DFT results

Within r²SCAN, LaCe2RhPd2Pb3 in Amm2 is found to have a plasma frequency of 1.90 eV, a root-mean-square Fermi velocity of 2.63 ×10⁵ m/s, a product of electrical resistivity ρ and carrier mean free path λ of 39.4 ×10⁻¹⁶ Ω m², a min. plasma freq. of 1.57 eV, a max. plasma freq. of 2.41 eV and a figure of merit ρλ along the optimal transport axis of 25.5 ×10⁻¹⁶ Ω m².
Within r2SCAN+U, Sr3Cu2Tc3O10 in P-1 is found to have a maximum magnetic moment on an individual atom of 1.53 Bohr magnetons, a μ0M of 0.00 T and an energetic preference for ferromagnetism over the lowest-lying alternative ordering of -271 meV per magnetic atom.